formula & space group & theory & result \\
\hline
MnO6RuZn & P4_2nm & r2SCAN+U & Mn NQCC (absolute value) 16.5 MHz; highest Mn NQR frequency 4.60 MHz; V_zz(Ru) -12.0 ×10²¹ V/m²; η_Q(Ru) 0.43; Ru NQCC (absolute value) 134 MHz; highest Ru NQR frequency 38.9 MHz \\
LuAlO3 & Pnma & r²SCAN & Al NQCC (absolute value) 1.67 MHz; highest Al NQR frequency 0.481 MHz \\